Computed values

Compound & Symmetry & Functional & Cell volume [Å³] & Number of formula units Z \\
\hline
Nb$_{2}$MoAu & Fm$\bar{3}$m & PBEsol+SOC & 271.6 & 4 \\
Mg$_{2}$ZnO$_{3}$ & I4/mmm & PET-OMat-S+D3(BJ) (machine-learned potential) & 114.7 & 2 \\